orthorhombic AsCs3F9GaMn3 [C222]; r2SCAN; unit cell volume: 1151 Å³; number of formula units Z: 4
orthorhombic AgK2Te4V [Fddd]; PBE; cell volume (64 atoms): 2299 Å³